The complex formed by a Si dopant on an Al site and a Mg dopant on an Al site (Si_{Al}–Mg_{Al}) in alpha-Al2O3 was studied in PBE0 (remark: some electrons of Mg_Al–Si_Al(-4) may be the host's own; some electrons of Si_Al(-3) may be the host's own), where its binding energy (positive if they attract) (Mg_Al(-1) + Si_Al(-3) → Mg_Al–Si_Al(-4)) equals -0.60 eV.